{"formula": "intermetallic AcBi", "sg": "Fm-3m", "xc": "DFT-r2SCAN", "unit-cell volume [Å³]": 329.0, "number of formula units Z": 4, "volume per atom [Å³]": 41.12}
{"formula": "Sr4Mn4O11 (strontium manganese oxide)", "sg": "Amm2", "xc": "DFT-PBEsol", "unit-cell volume (38 atoms) [Å³]": 453.7}
{"formula": "B1 carborundum", "xc": "non-SCC DFTB (tight binding)", "unit-cell volume (8 atoms) [Å³]": 91.15}
{"formula": "Y2ZnTiO6 (yttrium zinc titanium oxide)", "sg": "R-3", "xc": "DFT (LDA)", "unit-cell volume (hexagonal axes, Z = 3) [Å³]": 333.5}
{"formula": "W2N", "sg": "P-3m1", "xc": "RPBE", "unit-cell volume [Å³]": 37.64, "number of atoms in the cell": 3}
{"formula": "HgZrF6 (mercury zirconium fluoride)", "sg": "R-3", "xc": "DFT-r2SCAN", "unit-cell volume (hexagonal axes) [Å³]": 394.3, "number of atoms in the cell": 24}
{"formula": "intermetallic LaNiBi", "sg": "F-43m", "xc": "BLYP", "unit-cell volume [Å³]": 326.1, "number of atoms in the cell": 12, "volume per atom [Å³]": 27.17}
{"formula": "Y2Zr2N3", "sg": "Cm", "xc": "DFT-r2SCAN", "unit-cell volume (14 atoms) [Å³]": 214.6, "volume per atom [Å³]": 15.33}